First-principles data

compound  symmetry  theory  result
GaAlO3  R3m  TPSS  conventional cell volume (hexagonal axes, 30 atoms) 295.0 Å³
Te  Cmmm  PET-OMAD-S (machine-learned potential)  conventional cell volume (2 atoms) 62.26 Å³
CsSiTe2  I-42m  r²SCAN  conventional cell volume (Z = 8) 1730 Å³
Na3CaLaSe4  P-43m  PBEsol  conventional cell volume (9 atoms) 288.8 Å³; volume per atom 32.09 Å³
β-cristobalite SiO2  I-42d  OFR2  conventional cell volume (Z = 4) 174.5 Å³
KMnI3  Pnma  r²SCAN+U+rVV10  conventional cell volume (20 atoms) 711.0 Å³
Li3Te2  P4/nmm  r²SCAN  conventional cell volume (10 atoms) 236.8 Å³; volume per atom 23.68 Å³
MoSeTe  P-3m1  LDA  conventional cell volume 128.8 Å³; number of formula units Z 2
AuAg4Al  Cmmm  PBEsol  conventional cell volume (Z = 2) 196.7 Å³
Ba4AsOTe  Cmcm  r²SCAN+rVV10  conventional cell volume 950.0 Å³; number of atoms in the cell 28; volume per atom 33.93 Å³
Ca2BeSb2  Ibam  r²SCAN+rVV10  conventional cell volume (Z = 4) 524.0 Å³
Ga4As2BiP  I-4  HSE12s  conventional cell volume 386.2 Å³; number of formula units Z 2
Mg2PbS3  P-3m1  PET-OMat-S (machine-learned potential)  conventional cell volume (6 atoms) 124.7 Å³
Ta2MoS5Se  Cm  r²SCAN+D3(BJ)  conventional cell volume (18 atoms) 346.1 Å³; volume per atom 19.23 Å³
CsPrBi2  R-3m  PBE  conventional cell volume (hexagonal axes) 534.6 Å³; number of formula units Z 3; volume per atom 44.55 Å³
Co3Ga2  I4/mmm  r²SCAN+rVV10  conventional cell volume 115.4 Å³; number of formula units Z 2
Rb3NbO4  I4/mmm  PBEsol  conventional cell volume 287.1 Å³; number of atoms in the cell 16
IrPtAl2  Pmmm  mBEEF  conventional cell volume (Z = 1) 54.24 Å³
ScCu2Ni2In  P-4m2  PET-OMat-S (machine-learned potential)  conventional cell volume (Z = 2) 170.3 Å³
CoNiCuGe2  P3m1  r²SCAN  conventional cell volume 65.25 Å³; number of atoms in the cell 5
InGaPAs  P2221  PET-OMAD-S (machine-learned potential)  conventional cell volume 192.0 Å³; number of formula units Z 2
Ba2Zn2SiPb  Amm2  r²SCAN+rVV10  conventional cell volume 354.2 Å³; number of formula units Z 2
Ca12RuV7O32  P1  r²SCAN  conventional cell volume 662.0 Å³; number of atoms in the cell 52; volume per atom 12.73 Å³
LiAl3O(BO4)(BO3)  P21/m  r²SCAN  conventional cell volume 230.2 Å³; number of atoms in the cell 28; volume per atom 8.220 Å³
In3Co3V2O14  Cm  PBE+U  conventional cell volume (Z = 2) 629.6 Å³; volume per atom 14.31 Å³
Ba2ScO3Cl  P4/nmm  MACE-MPA-0 (machine-learned potential)  conventional cell volume (14 atoms) 274.3 Å³; volume per atom 19.59 Å³
Cu2HgSnTe2S2  C2  r²SCAN+rVV10  conventional cell volume (Z = 2) 401.4 Å³
Ra3Hf8N12  P-3m1  r²SCAN  conventional cell volume 345.5 Å³; number of formula units Z 1
V8CoAl  P4/mmm  r²SCAN  conventional cell volume 134.4 Å³; number of atoms in the cell 10
KTcF6  Fm-3m  r²SCAN  conventional cell volume (32 atoms) 736.0 Å³; volume per atom 23.00 Å³
CaAgVO4  Pnma  r²SCAN  conventional cell volume (Z = 4) 387.5 Å³; volume per atom 13.84 Å³
MnCo  Cmcm  r²SCAN  conventional cell volume 162.4 Å³; number of atoms in the cell 16